crystal & space group & method & Sommerfeld constant [mJ/(mol K²)] \\
\hline
Sc3RhIn2 & P4/mmm, #123 & PBEsol+DMFT & 10.056 \\